Simulation summary

- Ba8Bi4O17 (Cm): DFT-r2SCAN ΔE_hull 10 meV/atom, cohesive energy 4.72 eV atom⁻¹, density 7.01 g cm⁻³, DFT+SOC formation energy -2.119 eV atom⁻¹
- LiMn2Cr3O8 (R3m): r2SCAN+U average net Bader charge per Li atom 0.90 e, average net Bader charge per Mn atom 1.76 e, average net Bader charge per Cr atom 1.85 e, average net Bader charge per O atom -1.25 e
- SrCaO2 (R-3m), +2% biaxial strain in the (0001) plane, other dimensions held: DFT-PBEsol harmonic mean of the directional hole effective masses 0.888 m_0, strain energy per atom 8.365 meV/atom, mean in-plane stress (negative in compression) 4.512 GPa
- Ba5Fe4S11 (Pmn2_1): r2SCAN+rVV10 highest spin moment in any atom-centred sphere 3.46 Bohr magnetons, E(best non-AM order) − E(best AM order) -15 meV per magnetic atom